Task: estimate the LDA result for trigonal Ge₃SSe₅ [P3m1, #156].
Answer: cell volume (Z = 1) 190.5 Å³

Q: What does HSE12s give for tetragonal Cs₂RuClBr₅ [I4mm, #107]?
A: The cell volume (Z = 2) is 641.2 Å³.

Q: What does r2SCAN give for hexagonal Y₂Ti₃B₂ [P6₃/mmc, #194]?
A: The cell volume (Z = 2) is 240.1 Å³.

Task: estimate the PET-OMat-S (machine-learned potential) result for tetragonal Al₂BSb₃ [I4̄m2, #119].
Answer: cell volume (12 atoms) 313.1 Å³

Task: estimate the mBEEF result for tetragonal FeRhAl₂ [P4/mmm, #123].
Answer: cell volume 48.72 Å³, number of atoms in the cell 4 and volume per atom 12.18 Å³

Task: estimate the PET-OMAD-S (machine-learned potential) result for orthorhombic VWN₂ [Imm2, #44].
Answer: cell volume 74.13 Å³, number of atoms in the cell 8 and volume per atom 9.266 Å³

Q: What does r2SCAN give for monoclinic Ag₅Se₂Cl [C2/m, #12]?
A: The cell volume is 344.5 Å³ and the number of atoms in the cell is 16.

Q: What does HSEsol give for rhombohedral CuSiO₃·H₂O [R3̄, #148]?
A: The cell volume (hexagonal axes) is 1398 Å³ and the number of atoms in the cell is 144.

Task: estimate the revPBE result for IrS2 [Pnnm].
Answer: cell volume (Z = 2) 102.5 Å³

Q: What does r2SCAN give for cubic Cs₂TlPCl₆ [Fm3̄m, #225]?
A: The cell volume (Z = 4) is 1273 Å³.

Q: What does PBE give for cubic osmium diselenide (OsSe₂) [Pa3̄, #205]?
A: The cell volume is 217.5 Å³ and the number of atoms in the cell is 12.

Q: What does r2SCAN give for tetragonal La₂Pt₂In [P4/mbm, #127]?
A: The cell volume (10 atoms) is 247.9 Å³ and the volume per atom is 24.79 Å³.

Task: estimate the r2SCAN+rVV10 result for monoclinic Y₆SbTe₅ [C2/m, #12].
Answer: cell volume 697.2 Å³, number of formula units Z 2 and volume per atom 29.05 Å³

Q: What does r2SCAN give for Sr2Zn3 [Cmce]?
A: The cell volume is 517.6 Å³ and the number of atoms in the cell is 20.

Q: What does r2SCAN give for lonsdaleite-type elemental tin?
A: The cell volume is 141.6 Å³ and the number of atoms in the cell is 4.

Q: What does r2SCAN+rVV10 give for CuPt-ordered InGaAs2 [R3m]?
A: The cell volume (hexagonal axes) is 303.8 Å³, the number of formula units Z is 3 and the volume per atom is 25.32 Å³.